First-principles data

Compound	Space group	Theory	Conventional cell volume [Å³]	Number of formula units Z	Volume per atom [Å³]
Pt2Sc2Sr	I4/mmm	DFT-r2SCAN	233.2	2	23.32